Computed values

## C12H8O4S4 [C222_1], (001) biaxial strain, ε = +1.2%
rVV10 results
average electron effective mass: 1.96 m_0

## PaBr11 [P-1]
r2SCAN+rVV10 results
average electron effective mass: 9.00 m_0

## MgSiSe3 [P2_1/c]
r2SCAN+rVV10 results
average electron effective mass: 0.85 m_0

## iodopyromorphite (Pb5(PO4)3I)
DFT-r2SCAN results
average electron effective mass: 0.56 m_0